At the DFT (r2SCAN) level, TaNb2VTe8 in P-1 shows a bulk resistivity times mean free path, ρ_0λ of 81.1 10⁻¹⁶ Ω m², a resistivity times electron mean free path along the axis where the product is smallest of 58.9 10⁻¹⁶ Ω m², a resistivity times electron mean free path along the axis where the product is largest of 119.1 10⁻¹⁶ Ω m² and a spin polarization of the current (negative for minority spin) of -33 %. According to DFT (r2SCAN), Ca₂Ni₉B in P6/mmm, #191 has a bulk resistivity times mean free path, ρ_0λ of 18.0 10⁻¹⁶ Ω m², a resistivity times electron mean free path along the axis where the product is smallest of 16.1 10⁻¹⁶ Ω m², a resistivity times electron mean free path along the axis where the product is largest of 23.6 10⁻¹⁶ Ω m² and a spin polarization of the current (negative for minority spin) of 24 %.